With r2SCAN, we obtain for Ba2AgAu3Al4 (space group P-4m2) a nearest neighbours (Ag–Al) of 2.66 Å, a nearest neighbours (Au–Al) of 2.66 Å and a nearest neighbours (Ba–Al) of 3.52 Å.
Calculations on Ca2Au3P (space group Pmm2) with r2SCAN yield a nearest neighbours (Au–P) of 2.40 Å, a nearest neighbours (Au–Au) of 2.70 Å, a nearest neighbours (Ca–Au) of 3.08 Å and a nearest neighbours (Ca–P) of 3.14 Å.
Calculations on CsP2SeO8 (space group C2/m) with r2SCAN yield a nearest neighbours (P–O) of 1.48 Å, a nearest neighbours (Se–O) of 1.91 Å and a nearest neighbours (Cs–O) of 3.10 Å.
With r2SCAN, we obtain for CeRhSn2 (space group Cmcm) a nearest neighbours (Rh–Sn) of 2.63 Å, a nearest neighbours (Ce–Sn) of 3.22 Å and a nearest neighbours (Ce–Rh) of 3.41 Å.
With r²SCAN+rVV10, we obtain for Cs2MnTiS4 (space group Fddd) a nearest neighbours (Ti–S) of 2.27 Å, a nearest neighbours (Mn–S) of 2.37 Å and a nearest neighbours (Cs–S) of 3.62 Å.
With r2SCAN, we obtain for YAgZn10 (space group Pmmm) a nearest neighbours (Zn–Zn) of 2.45 Å, a nearest neighbours (Ag–Zn) of 2.74 Å and a nearest neighbours (Y–Zn) of 3.10 Å.
Calculations on LaRu2SbN (space group Cmcm) with r2SCAN yield a nearest neighbours (Ru–N) of 1.84 Å, a nearest neighbours (Ru–Sb) of 2.65 Å and a nearest neighbours (La–N) of 2.82 Å.
With r²SCAN+rVV10, we obtain for Rb4InI5 (space group I4) a nearest neighbours (In–I) of 3.30 Å and a nearest neighbours (Rb–I) of 3.61 Å.
Calculations on Y4PS3 (space group Cmmm) with r2SCAN yield a nearest neighbours (Y–P) of 2.73 Å and a nearest neighbours (Y–S) of 2.79 Å.
Calculations on C32H26O6 (space group P-1) with r²SCAN+rVV10 yield a nearest neighbours (C–H) of 1.08 Å, a nearest neighbours (C–O) of 1.23 Å and a nearest neighbours (C–C) of 1.38 Å.
With r²SCAN+rVV10, we obtain for USe2Br2 (space group P-1) a nearest neighbours (Se–Se) of 2.33 Å and a nearest neighbours (U–Br) of 2.87 Å.
With r2SCAN, we obtain for BaCa2ZnS4 (space group Cmcm) a nearest neighbours (Zn–S) of 2.30 Å, a nearest neighbours (Ca–S) of 2.79 Å and a nearest neighbours (Ba–S) of 3.19 Å.
Calculations on Ca2GeP2 (space group P21/c) with r2SCAN yield a nearest neighbours (Ge–P) of 2.28 Å and a nearest neighbours (Ca–P) of 2.85 Å.
With r²SCAN+rVV10, we obtain for LaPtSb (space group P63mc) a nearest neighbours (Pt–Sb) of 2.65 Å and a nearest neighbours (La–Pt) of 3.23 Å.
With r2SCAN, we obtain for YPdP (space group Pnma) a nearest neighbours (Pd–P) of 2.55 Å and a nearest neighbours (Y–P) of 2.85 Å.
Calculations on Ca2MgNi4P3 (space group P-4m2) with r2SCAN yield a nearest neighbours (Ni–P) of 2.20 Å, a nearest neighbours (Mg–Ni) of 2.42 Å and a nearest neighbours (Ca–P) of 2.97 Å.
With r2SCAN, we obtain for kuksite (Pb3Zn3(TeO6)(PO4)2) a nearest neighbours (P–O) of 1.52 Å, a nearest neighbours (Zn–O) of 1.92 Å, a nearest neighbours (Te–O) of 1.93 Å and a nearest neighbours (Pb–O) of 2.36 Å.
With r²SCAN+rVV10, we obtain for (BBrCl2)(BBr3) (space group Pm) a nearest neighbours (B–Cl) of 1.74 Å and a nearest neighbours (B–Br) of 1.90 Å.
Calculations on Sr2Zn2Si3 (space group Cmcm) with r2SCAN yield a nearest neighbours (Si–Si) of 2.36 Å, a nearest neighbours (Zn–Si) of 2.51 Å, a nearest neighbours (Sr–Zn) of 3.18 Å and a nearest neighbours (Sr–Si) of 3.20 Å.
With r2SCAN, we obtain for Ag5Ga (space group C2/m) a nearest neighbours (Ag–Ga) of 2.82 Å.
Calculations on platinum ditelluride (space group Pnma) with r²SCAN+rVV10 yield a nearest neighbours (Pt–Te) of 2.69 Å.
With r2SCAN, we obtain for ordered Hf0.5Zr0.5Ta2 (space group F-43m) a nearest neighbours (Ta–Ta) of 2.77 Å, a nearest neighbours (Hf–Ta) of 3.25 Å and a nearest neighbours (Zr–Ta) of 3.25 Å.
Calculations on trimanganese bis(orthophosphate) (space group P21/c) with r²SCAN+U yield a nearest neighbours (P–O) of 1.54 Å and a nearest neighbours (Mn–O) of 2.10 Å.
Calculations on (H3O)In(HPO3)2 (space group P63mc) with r²SCAN+rVV10 yield a nearest neighbours (H–O) of 0.99 Å, a nearest neighbours (H–P) of 1.39 Å, a nearest neighbours (P–O) of 1.52 Å and a nearest neighbours (In–O) of 2.08 Å.
With r²SCAN+U, we obtain for HoCoO3 (space group Pnma) a nearest neighbours (Co–O) of 1.91 Å and a nearest neighbours (Ho–O) of 2.21 Å.
With r2SCAN, we obtain for MgZrN2 (space group Pnma) a nearest neighbours (Zr–N) of 2.09 Å and a nearest neighbours (Mg–N) of 2.12 Å.
With r2SCAN, we obtain for Ni12SiB5 (space group Immm) a nearest neighbours (B–B) of 1.79 Å, a nearest neighbours (Ni–B) of 1.98 Å and a nearest neighbours (Ni–Si) of 2.34 Å.
Calculations on double perovskite strontium magnesium molybdenum oxide (space group I4/m) with r2SCAN yield a nearest neighbours (Mo–O) of 1.91 Å, a nearest neighbours (Mg–O) of 2.06 Å and a nearest neighbours (Sr–O) of 2.61 Å.
Calculations on C15H12N2O (space group P-1) with r²SCAN+rVV10 yield a nearest neighbours (C–H) of 1.08 Å, a nearest neighbours (C–N) of 1.30 Å, a nearest neighbours (C–O) of 1.35 Å and a nearest neighbours (C–C) of 1.38 Å.
With r2SCAN, we obtain for Zr3Ni6P5 (space group Pmmn) a nearest neighbours (Ni–P) of 2.21 Å and a nearest neighbours (Zr–P) of 2.71 Å.
With r²SCAN+U, we obtain for MgNi2AsO6 (space group P1) a nearest neighbours (As–O) of 1.78 Å, a nearest neighbours (Ni–O) of 1.89 Å and a nearest neighbours (Mg–O) of 1.98 Å.
With r2SCAN, we obtain for Ba2CuAu6Ge (space group R-3m) a nearest neighbours (Au–Ge) of 2.53 Å, a nearest neighbours (Cu–Au) of 2.53 Å and a nearest neighbours (Ba–Au) of 3.53 Å.